r2SCAN+rVV10 and r2SCAN gives cadmium zinc telluride (CdZn2Te3) (No. 9) (remark: signs depend on the cell's orientation) a piezoelectric coefficient d11 of -0.2 pC/N, a piezoelectric coefficient d12 of 0.2 pC/N, a piezoelectric coefficient d13 of 0.1 pC/N, a piezoelectric coefficient d15 of 0.1 pC/N, a piezoelectric coefficient d24 of -0.3 pC/N and a piezoelectric coefficient d26 of 0.5 pC/N.
r2SCAN meta-GGA predicts that the (101) surface of LaB2C2 (P4/mbm) (ending in half a plane of La over BC) has a direction-averaged surface stress (tensile positive) of 0.8 N/m.
r2SCAN meta-GGA predicts that Mg3Al8 intermetallic (No. 12) has an interband part of Im ε(ω) at a photon energy of 3 eV of 7.2 and an interband part of Im ε(ω) at a photon energy of 5 eV of 1.3.
r2SCAN meta-GGA predicts that B2N2SSc8Se3 (No. 12) has a calculated density of 4.308 g/cm³, a mean distance to the closest neighbouring atom of 2.451 Å, a unit-cell parameter a of 12.25 Å, a b of 7.010 Å, a c-axis length of 7.339 Å and a lattice angle β of the conventional cell of 123.9 deg.
r2SCAN+rVV10 predicts that lanthanum actinium sulfide (LaAcS3) (No. 62) has an atomic volume of 26 Å³ per atom.
r2SCAN with HSE06 band edges predicts that a titanium vacancy defect in titanium tin oxide (Ti2SnO6) (No. 162) (in the growth limit that most favours this defect) (remark: further charges may be stable) has a midgap formation energy of 5.60 eV.
r2SCAN+rVV10 gives Ba2NiBi5 intermetallic (No. 107) an interband part of Im ε(ω) at a photon energy of 0.5 eV of 59, an interband part of Im ε(ω) at a photon energy of 0.75 eV of 41, an interband part of Im ε(ω) at a photon energy of 1 eV of 51, an interband part of Im ε(ω) at a photon energy of 1.25 eV of 31, an interband part of Im ε(ω) at a photon energy of 1.5 eV of 22 and an interband part of Im ε(ω) at a photon energy of 2 eV of 14.
r2SCAN shifted to the HSE06 gap gives cesium silver magnesium fluoride (Cs2AgMgF6) (No. 123) a long-wavelength index of refraction of 2.19, an ion-clamped dielectric constant of 4.79, an index of refraction at 589 nm of 2.77, a double refraction at long wavelengths of 0.853, a 589 nm birefringence of 1.648 and a photon energy hν at the 1 per micron onset of direct absorption of 1.90 eV.